CsLa(SeO3)2 (C2/c); DFT (r2SCAN); mean net atomic charge of Cs from Bader analysis: 0.89 e; mean net atomic charge of La from Bader analysis: 2.28 e; mean net atomic charge of Se from Bader analysis: 2.00 e; mean net atomic charge of O from Bader analysis: -1.20 e
Cu2P8Se3Br2 (Pbcm, orthorhombic); hybrid DFT (HSE06); theoretical 1L band gap: 2.42 eV
Li4US4 (C2/m, monoclinic); DFT (r2SCAN); electron effective mass mn* (density of states): 8.7 m_0; effective density of states for electrons at T = 300 K: 6.5e+20 per cm³; splitting between the lowest CB and the next like-spin CB: 0.10 eV; hole effective mass mp*: 2.0 m_0; hole density-of-states effective mass: 6.1 m_0; NV (300 K): 3.7e+20 per cm³
Pb3(AsO4)Br3 (R3m, rhombohedral); r2SCAN+rVV10; average volume per atom: 26 Å³ per atom
Ti6Ge2Si (P-62m, hexagonal); DFT (r2SCAN); DOS near EF (about ±0.2 eV): 0.498 states/eV per atom
InCrO2 (R-3m), +1.5% biaxial strain in the (11-20) plane, other dimensions held; HLE17 (remark: doubtful); spin polarization P close to the Fermi level: 12.28 %
YHfAu6 (Pmm2, orthorhombic); DFT (r2SCAN); G-modulus: 41.2 GPa; elastic modulus: 112 GPa; Poisson's ratio σ: 0.36; theoretical density: 16 g cm⁻³; bulk modulus B: 135 GPa; universal anisotropy: 0.45
BaYbIr2N2 (P-4m2, tetragonal); DFT (r2SCAN); magnetization M: 0.1 μ_B/atom